Q: What does r2SCAN give for monoclinic Ti₃SnO₈ [P2, #3]?
A: The largest component of the Pockels tensor is 8.89 pm/V, the (n³r)_max is 121 pm/V and the maximum n³r/ε with ε along the applied field is 3.47 pm/V.

Task: estimate the r2SCAN result for Nb4ZnC2S [P-6m2].
Answer: CIE L* 75, CIELAB a* 5, CIELAB yellow-blue coordinate b* -1 and chroma in the CIE L*a*b* colour space 5

Q: What does r2SCAN give for tetragonal HfMnAl₅ [P4/mmm, #123]?
A: The ε2^inter(0.5 eV) is 56, the ε2^inter(0.75 eV) is 50, the ε2^inter(1 eV) is 40, the ε2^inter(1.25 eV) is 41, the ε2^inter(1.5 eV) is 32 and the ε2^inter(2 eV) is 24.

Q: What does r2SCAN give for orthorhombic Ca₂Mn₂N₃H [Cmcm, #63]?
A: The theoretical band gap is 0.54 eV.

Q: What does r2SCAN give for hexagonal LaNi₆Ga₄ [P6̄m2, #187]?
A: The first-neighbor distance r(Ni–Ga) is 2.38 Å and the first-neighbor distance r(La–Ga) is 3.06 Å.

Q: What does r2SCAN give for tetragonal SrGa₂S₄ (strontium gallium sulfide) [I422, #97] (at 300 K)?
A: The a-axis phonon thermal conductivity κph is 1.9 W/m·K, the lattice thermal conductivity along the b axis is 1.9 W/m·K and the c-axis lattice thermal conductivity is 7.1 W/m·K.

Task: estimate the r2SCAN result for rhombohedral Tl₃SbSe₃ [R3m, #160] (remark: doubtful).
Answer: orientationally averaged effective hole mass (harmonic average) 0.477 m0

Q: What does r2SCAN give for orthorhombic BaGe₂O₅ (barium digermanate) [Cmce, #64] (at 300 K)?
A: The a-axis phonon thermal conductivity κph is 6.6 W/m·K, the lattice thermal conductivity along the b axis is 5.2 W/m·K and the c-axis lattice thermal conductivity is 2.4 W/m·K.

Task: estimate the r²SCAN+SOC result for orthorhombic BiO₂ (bismuth tetroxide) [Pnna, #52].
Answer: r²SCAN bandgap including SOC 1.53 eV
When BiO2 (monoclinic, C2/c) is measured, the optical gap is 2.0 eV (powder, UV-Vis diffuse reflectance).

Task: estimate the r2SCAN result for orthorhombic Y₂Pt₃Al₅ [Cmc2₁, #36].
Answer: G-modulus 49 GPa and elastic modulus (E) 130 GPa

Task: estimate the r²SCAN shifted to the HSE06 gap result for Ta2Ir2AlSb [I-42d].
Answer: theoretical E_onset − Eg 0.38 eV, direct absorption onset at α = 10 μm⁻¹ 2.29 eV, absorption coefficient at 589 nm from direct transitions 3.2 per μm and ideal solar cell efficiency for a 0.5 μm thick absorber with direct absorption only 22.1 %

Task: estimate the r2SCAN result for CoAuSe2 [P63/mmc].
Answer: CIE L* 71, CIELAB a* -1, CIELAB yellow-blue coordinate b* 4 and chroma in the CIE L*a*b* colour space 4

Q: What does HSE06 give for monoclinic CoMn(PO₄)₂ [P2₁/m, #11]?
A: The theoretical smallest direct band-gap energy Eg,dir is 2.23 eV.

Task: estimate the r2SCAN result for hexagonal PtHf₄N₃ [P6₃/mmc, #194] (no spin).
Answer: cell volume per atom 13.4 Å3/atom

Q: What does r²SCAN+rVV10 give for monoclinic LiGaBr₃ [P2₁/m, #11]?
A: The dE_g/dP is 34.4 meV/GPa, the theoretical volume deformation potential of the band gap aV is -0.63 eV, the theoretical rate of change of the minimum vertical gap with the natural logarithm of volume is -0.69 eV and the B is 18.2 GPa.

Task: estimate the HSE06 result for free holes in hexagonal DyIr₃B₂ [P6/mmm, #191].
Answer: S at carrier concentration 1e+18 cm⁻³ and T = 300 K -6 uV/K, S at carrier concentration 1e+19 cm⁻³ and T = 300 K -6 uV/K, S at carrier concentration 1e+20 cm⁻³ and T = 300 K -6 uV/K and S at carrier concentration 1e+21 cm⁻³ and T = 300 K -5 uV/K